Simulation summary

compound & space group & theory & remark & magnetic moment per formula unit [μB] \\
\hline
LiTlO & P4/nmm & rev-vdW-DF2 & - & 0.00 \\
L21 ScNi$_2$Ga & - & r²SCAN & - & 0.00 \\
RbLaHf$_2$O$_6$ & Pmc2$_1$ & r²SCAN & - & 0.00 \\
Li$_2$FeNiF$_6$ & P$\bar{1}$ & r²SCAN & another spin order may be lower & 2.0 \\
Y$_7$Te$_2$ & Pnma & r²SCAN+rVV10 & the magnetic order is undecided & 0.6 \\
La2MgScSiN5 & P-1 & r²SCAN+rVV10 & - & 0.00 \\
Fe$_7$O$_9$F$_3$ & P1 & r²SCAN+U & - & 5.00 \\
ZrNbAl6 & P4/mmm & r²SCAN & - & 0.00 \\